Calculated properties

EAM (force field) gives NiCu4Al2 in No. 8 a unit cell volume (14 atoms) of 185.7 Å³. CHGNet 0.3.0 (machine-learned potential) predicts that CdZnSnO4 in Pmc21 has a unit cell volume of 182.3 Å³, a number of formula units Z of 2 and a volume per atom of 13.02 Å³. DFT-PBEsol gives LiCuAlGaSe4 in No. 39 a unit cell volume (Z = 4) of 708.1 Å³. r²SCAN+rVV10 predicts that Sr2Bi in No. 139 has a unit cell volume of 464.8 Å³ and a number of formula units Z of 4. DFT-r2SCAN predicts that MgCdHgTe3 in Imm2 has a unit cell volume of 417.9 Å³, a number of atoms in the cell of 12 and a volume per atom of 34.83 Å³. DFT-PBEsol predicts that ordered Hf0.5Ti0.5O2 in No. 59 has a unit cell volume of 122.9 Å³ and a number of atoms in the cell of 12. PET-OMAD-S (machine-learned potential) gives WPt5 in No. 10 a unit cell volume of 90.22 Å³ and a number of atoms in the cell of 6. MACE-MPA-0 (machine-learned potential) gives NaMg14Nb in No. 187 a unit cell volume of 362.5 Å³ and a number of formula units Z of 1. DFT-r2SCAN gives Pd3Ge in No. 62 a unit cell volume (Z = 4) of 242.5 Å³ and a volume per atom of 15.16 Å³. DFT-r2SCAN predicts that BaMg4Ga in Pmma has a unit cell volume (Z = 2) of 327.7 Å³. TPSS gives Hf2ZrCAs in No. 160 a unit cell volume (hexagonal axes) of 265.3 Å³ and a number of atoms in the cell of 15. DFT-r2SCAN gives MgBe2N2 in P-3m1 a unit cell volume (5 atoms) of 37.85 Å³ and a volume per atom of 7.570 Å³. PET-MAD-S 1.6 (machine-learned potential) predicts that SrAgBi in No. 36 has a unit cell volume of 360.5 Å³ and a number of formula units Z of 4. PET-MAD-S 1.6 (machine-learned potential) predicts that Fr3OI in No. 194 has a unit cell volume (10 atoms) of 442.9 Å³. DFT (LDA) gives Ir4GeSi3 in R3 a unit cell volume (hexagonal axes) of 318.5 Å³ and a number of atoms in the cell of 24. r²SCAN+D4 predicts that HgNO2 in No. 14 has a unit cell volume (16 atoms) of 266.2 Å³. DFT-r2SCAN predicts that LiInO2 in R-3m has a unit cell volume (hexagonal axes, Z = 3) of 130.8 Å³. rev-vdW-DF2 predicts that SiI3At in No. 31 has a unit cell volume of 429.3 Å³, a number of formula units Z of 2 and a volume per atom of 42.93 Å³. DFT-r2SCAN predicts that Rb2TcBr2I4 in No. 12 has a unit cell volume of 670.7 Å³ and a number of formula units Z of 2. DFT-r2SCAN gives Ca2CrMoO8 in I-4m2 (remark: doubtful) a unit cell volume (Z = 2) of 345.2 Å³. rev-vdW-DF2 gives As2Te2S in No. 160 a unit cell volume (hexagonal axes, 15 atoms) of 381.3 Å³ and a volume per atom of 25.42 Å³. DFT-PBEsol predicts that Ce3GaN in Pm-3m has a unit cell volume (Z = 1) of 108.1 Å³. DFT-r2SCAN predicts that LaOs2B2 in Fddd has a unit cell volume of 615.2 Å³, a number of formula units Z of 8 and a volume per atom of 15.38 Å³. DFT-PBEsol predicts that KSmPdO3 in No. 12 has a unit cell volume of 360.1 Å³ and a number of atoms in the cell of 24.